Formula	Symmetry	System	Functional	Remark	Result
tetragonal rutile tin dioxide	-	nitrogen on the oxygen site neighboring indium on the tin site (N_O–In_Sn)	HSE06 hybrid DFT	In_Sn–N_O(+4) may not be converged; N_O(+4) may not be converged; the host may rearrange around N_O(+4)	pairing energy ((In_Sn-N_O)[+4] formed from In_Sn[0] + N_O[+4], positive = bound) 3.32 eV
3C-SiC	F-43m	Al on Si's site next to Al on Si's site	HSE06 hybrid DFT	-	pairing energy ((Al_Si-Al_Si)[-2] formed from Al_Si[-1] + Al_Si[-1], positive = bound) -0.47 eV